Calculated properties

Zn2SeTe (space group R3m)
functional: Stillinger-Weber (force field)
volume of the unit cell (hexagonal axes): 307.7 Å³
number of formula units Z: 3
volume per atom: 25.65 Å³

In2AlN3 (space group Immm)
functional: PBEsol
unit-cell volume (12 atoms): 134.8 Å³

Hf10In3Sb3 (space group P-62m)
functional: r2SCAN
cell volume (Z = 1): 347.8 Å³

FeBi (space group P63/mmc)
functional: r2SCAN+rVV10
conventional cell volume (Z = 2): 84.52 Å³
volume per atom: 21.13 Å³